Task: estimate the r²SCAN result for orthorhombic Zr11Rh4In9 in Cmmm.
Answer: average QTAIM charge of Zr 1.23 e, average QTAIM charge of Rh -1.76 e and average QTAIM charge of In -0.73 e

Task: estimate the HSE result for monoclinic Ti3TaSe6Te2 in P2/m.
Answer: theoretical VBM–CBM gap 0.00 eV